DFT results

formula  space group  system  method  remark  Sommerfeld coefficient [mJ/(mol K²)]
CuLaO3  #167  -0.5% biaxial strain in the (0001) plane  PBEsol+DMFT  -  3.635
In4AuPd5  #123  +2% biaxial strain in the (100) plane  PBEsol+DMFT  -  8.37
NiSiP2  #115  P-4m2 order  PBEsol+DMFT  -  4.744
V2Se  #129  -  PBEsol+DMFT  -  7.278
AlFe3V2  #123  -  PBEsol+DMFT  -  34.740
Sc2FeAl4Ge2  I4/mmm  (100) surface, 6.0 Å film  PBEsol+DMFT  -  15.525
VHf2Se4Te2  #12  -  PBEsol+DMFT  -  71.964
D022 TiAl3  I4/mmm  -  PBEsol+DMFT  -  4.512
V5Mo  #65  -  PBEsol+DMFT  -  24.576
SnPtRhSc  #119  -  PBEsol+DMFT  -  2.852
CuPtCo (1 0 0) surface  #107  5.3 Å film  PBEsol+DMFT  -  89.46
NiCrP  #62  -  PBEsol+DMFT  not the ground state  34.29
VZr2S4Se2  #156  -  PBEsol+DMFT  -  20.574
TiZr2HfN2  #38  -  PBEsol+DMFT  -  7.830
InRh2Y2 (0 1 0) surface  #71  8.7 Å film  PBEsol+DMFT  -  7.905
CuLiN  #31  -  PBEsol+DMFT  -  1.944
RhSrGe3  #107  at 5 GPa  PBEsol+DMFT  -  3.865
V5Si  Cmmm  -  PBEsol+DMFT  -  17.724
GaNi2P  -  film, in (010) orientation,, about 8 Å thick (on the ordered crystal's own axes), with As for the outermost P  PBEsol+DMFT  -  5.100
Ir2CoTa  #119  -  PBEsol+DMFT  -  9.852
W2Ta3Ni  P4/mmm  +6.75% shear strain between [001] and [100]  PBEsol+DMFT  -  13.344
Ni4TiGe3  Im-3m  -  PBEsol+DMFT  -  21.336
GaMn4C2As  #187  at 4.5 GPa  PBEsol+DMFT  -  144.08
CrN  #186  -  PBEsol+DMFT  -  3.904